crystal, space group, functional, result
NaAgSe, "F4̄3m, no. 216", rSCAN, cell volume 276.0 Å³; number of formula units Z 4; volume per atom 23.00 Å³
ZrAuAl, "P6̄2m, no. 189", r2SCAN, unit-cell volume 167.0 Å³; number of formula units Z 3
Cd₄ZnS₃Se₂, "R3m, no. 160", PBEsol, unit cell volume (hexagonal axes) 745.9 Å³; number of atoms in the cell 30; volume per atom 24.86 Å³
barium nickel fluoride, "Cmc2₁, no. 36", r²SCAN+rVV10, unit cell volume (24 atoms) 339.1 Å³; volume per atom 14.13 Å³